Computed values

Q: What does r²SCAN give for orthorhombic MnCoP$_2$ (space group Pmc2$_1$, no. 26)?
A: The calculated density is 6.25 g/cm^3, the ΔE vs. competing phases is 55 meV atom⁻¹, the cohesive energy is 4.21 eV per atom and the electronic DOS g(E$_F$) is 0.41 per eV per atom.

Task: estimate the r²SCAN result for monoclinic PdAg$_5$Au$_6$ (space group C2/m, no. 12).
Answer: R(450 nm) 47 %, R(550 nm) 67 %, R(633 nm) 77 % and R(650 nm) 79 %

Task: estimate the HSE result for Cr on Al's site in Ag2Al2Te3S (space group C2).
Answer: ε(+1/0) − E$_v$ 0.04 eV, E$_c$ − ε(+1/0) 2.11 eV, ε(0/−1) − E$_v$ 0.85 eV, E$_c$ − ε(0/−1) 1.30 eV, ε(−1/−2) − E$_v$ 2.11 eV and E$_c$ − ε(−1/−2) 0.04 eV

Q: What does r2SCAN+rVV10 give for orthorhombic Ca$_3$GeSe$_4$ (space group Pmm2, no. 25)?
A: The gravimetric heat capacity at constant volume (298 K) is 0.375 J g⁻¹ K⁻¹.

Task: estimate the HSE result for monoclinic NaFeCmWO$_6$ (space group P2$_1$, no. 4).
Answer: computed band-gap energy 2.40 eV

Task: estimate the r²SCAN result for orthorhombic Mg$_2$NiCuGa$_4$ (space group Amm2, no. 38).
Answer: main component V$_{zz}$ of the EFG tensor at Ni 1.13 ×10²¹ V/m², Ni quadrupolar asymmetry parameter η$_Q$ 0.89, magnitude of the Ni quadrupole coupling constant 4.42 MHz, highest Ni NQR frequency 2.48 MHz, main component V$_{zz}$ of the EFG tensor at Cu -1.20 ×10²¹ V/m² and Cu quadrupolar asymmetry parameter η$_Q$ 0.73

Q: What does r2SCAN+rVV10 give for trigonal CsHgScCl$_6$ (space group P312, no. 149)?
A: The energy above the convex hull is 59 meV atom⁻¹, the cohesive energy is 3.43 eV per atom, the calculated density is 3.29 g/cm^3 and the formation energy per atom including spin-orbit coupling is -1.911 eV per atom.

Q: What does r2SCAN with HSE06 band edges give for the point defect H$_\text{i}$ in ABW-type RbAlSiO$_4$?
A: The ε(+1/−1) − E$_v$ is 4.00 eV and the E$_c$ − ε(+1/−1) is 2.25 eV.